Computed values

crystal & space group & functional & me* [m_e] \\
\hline
SrZrF6 & R-3m & r²SCAN & 9.60 \\